Calculated properties

crystal & symmetry & functional & result \\
\hline
Sn$_{2}$H$_{2}$Cl$_{4}$ & P2$_{1}$/c, #14 & r2SCAN+rVV10 & conventional cell volume (16 atoms) 393.4 Å³ \\
AlIn$_{2}$AsSb$_{2}$ & I$\bar{4}$m2, #119 & hybrid DFT (HSE06) & volume of the conventional unit cell 370.3 Å³; number of atoms in the cell 12; volume per atom 30.86 Å³ \\
PdPt$_{7}$ & Fm$\bar{3}$m, #225 & DFT (r2SCAN) & volume of the unit cell 487.0 Å³; number of atoms in the cell 32 \\
EuRh2As2 & I4/mmm & DFT (r2SCAN) & cell volume V (Z = 2) 191.2 Å³ \\
SrYAl4 & F-43m & HSE12s+SOC & volume of the conventional unit cell (Z = 4) 522.9 Å³ \\
AlCuLaSi$_{2}$ & I$\bar{4}$m2, #119 & DFT-PBEsol & volume of the conventional unit cell 176.7 Å³; number of formula units Z 2 \\
CdHg$_{2}$Se$_{2}$S & Cmc2$_{1}$, #36 & r2SCAN+rVV10 & unit cell volume 663.1 Å³; number of atoms in the cell 24 \\
Cd$_{2}$SSe & R3m, #160 & DFT-PBEsol & volume of the unit cell (hexagonal axes) 317.7 Å³; number of formula units Z 3 \\